Simulation summary

Task: estimate the r²SCAN result for CaMgSi2O6 (calcium magnesium metasilicate) (space group C2/c, #15).
Answer: conventional cell volume 497.6 Å³ and number of formula units Z 4

Q: What does SevenNet-l3i5 (machine-learned potential) give for Ag3 Sb1 (space group Pm-3m, #221)?
A: The unit cell volume is 79.82 Å³ and the number of atoms in the cell is 4.

Task: estimate the r2SCAN+rVV10 result for Ac3 La3 Sb2 Se6 (space group R3, #146).
Answer: unit cell volume (hexagonal axes) 1241 Å³, number of formula units Z 3 and volume per atom 29.55 Å³

Q: What does AM05 give for sulvanite-type copper vanadium selenide?
A: The cell volume is 170.7 Å³, the number of atoms in the cell is 8 and the volume per atom is 21.34 Å³.

Q: What does PBEsol give for Na4Br2IClF4 (space group Amm2)?
A: The volume of the unit cell is 485.4 Å³ and the number of formula units Z is 2.

Task: estimate the r2SCAN+U result for Cr2 O5 V1 (space group P-1, #2).
Answer: volume of the conventional unit cell (32 atoms) 312.0 Å³

Task: estimate the r²SCAN result for ordered Cd0.5Zn0.5S (space group P6_3mc, #186).
Answer: volume of the conventional unit cell (8 atoms) 179.1 Å³ and volume per atom 22.39 Å³

Task: estimate the PBEsol result for Al4 As1 N3 (space group P3m1, #156).
Answer: unit cell volume 105.1 Å³ and number of formula units Z 1

Q: What does N12 give for Li2BaSrAs2 (space group P-3m1)?
A: The volume of the unit cell is 147.8 Å³, the number of atoms in the cell is 6 and the volume per atom is 24.64 Å³.

Q: What does EAM (force field) give for PtPdNi2 (space group C2/m)?
A: The cell volume V (Z = 2) is 102.7 Å³.

Q: What does r2SCAN+rVV10 give for K18 P5 Sb1 (space group P-6m2, #187)?
A: The unit cell volume (Z = 1) is 853.2 Å³.

Q: What does GFN1-xTB (tight binding) give for ZrSe3 (zirconium triselenide) (space group P2_1/m, #11)?
A: The cell volume (Z = 2) is 175.7 Å³ and the volume per atom is 21.96 Å³.

Task: estimate the PBEsol result for Cu2 In1 La1 O4 (space group P-3m1, #164).
Answer: cell volume 126.9 Å³, number of formula units Z 1 and volume per atom 15.86 Å³

Task: estimate the BLYP result for HfSiO4 (space group Cmmm).
Answer: unit cell volume (Z = 2) 128.4 Å³

Q: What does r²SCAN give for Ni2 Si1 Zn1 (space group Fm-3m, #225)?
A: The unit-cell volume (16 atoms) is 177.9 Å³ and the volume per atom is 11.12 Å³.

Q: What does r²SCAN give for Nb1 O6 Pb2 Zr1 (space group P4/mmm, #123)?
A: The cell volume (Z = 1) is 139.0 Å³ and the volume per atom is 13.90 Å³.

Q: What does AM05 give for As1 Ba1 Pd1 (space group P-6m2, #187)?
A: The volume of the unit cell (3 atoms) is 76.62 Å³.

Q: What does r2SCAN+rVV10 give for KPbNbTcO6 (space group Ima2)?
A: The cell volume V (40 atoms) is 578.4 Å³.

Task: estimate the r²SCAN result for AuTlSe2 (space group I-4m2).
Answer: unit cell volume 207.2 Å³ and number of formula units Z 2

Task: estimate the OFR2 result for Hf2N2S (space group P-3m1).
Answer: unit cell volume 69.81 Å³ and number of formula units Z 1

Q: What does HSE06 give for Ga5N3Sb2 (space group R3m)?
A: The unit cell volume (hexagonal axes) is 510.8 Å³ and the number of formula units Z is 3.

Task: estimate the PBE result for CdZnGa4O8 (space group F-43m).
Answer: unit-cell volume 640.0 Å³, number of formula units Z 4 and volume per atom 11.43 Å³

Task: estimate the r²SCAN result for BaPdO3 (space group C2/m).
Answer: unit-cell volume (20 atoms) 298.8 Å³

Q: What does r2SCAN+rVV10 give for rhombohedral graphite (carbon)?
A: The volume of the unit cell (hexagonal axes) is 52.44 Å³ and the number of atoms in the cell is 6.

Q: What does PET-OMat-S (machine-learned potential) give for HfZrAsP (space group P63mc)?
A: The cell volume V is 153.7 Å³ and the number of formula units Z is 2.

Q: What does PBEsol give for tetragonal scheelite bismuth vanadate (space group I4_1/a, #88)?
A: The cell volume V is 302.0 Å³, the number of atoms in the cell is 24 and the volume per atom is 12.58 Å³.

Q: What does PBE0 give for AuCl3 (gold(III) chloride) (space group P2_1/c, #14)?
A: The cell volume is 538.7 Å³, the number of formula units Z is 4 and the volume per atom is 33.67 Å³.

Task: estimate the PBEsol result for Hg5 S1 Se7 Zn3 (space group R3m, #160).
Answer: cell volume (hexagonal axes) 1249 Å³ and number of formula units Z 3

Task: estimate the rigid-ion Morse (force field) result for CoNiO2 (space group R-3m).
Answer: unit cell volume (hexagonal axes) 112.4 Å³, number of formula units Z 3 and volume per atom 9.363 Å³

Q: What does PBE give for cassiterite (tin dioxide)?
A: The volume of the conventional unit cell is 78.07 Å³ and the number of atoms in the cell is 6.

Q: What does PBEsol give for Fe1 Mn1 Pd6 (space group Fm-3m, #225)?
A: The unit cell volume (32 atoms) is 452.4 Å³.

Task: estimate the PBEsol result for Ti4Zn2O (space group C2/m).
Answer: unit cell volume (14 atoms) 193.5 Å³